Within DFT-r2SCAN, tetragonal AsMnNa (P4/nmm) is found to have a unit cell volume (6 atoms) of 122.6 Å³ and a volume per atom of 20.43 Å³.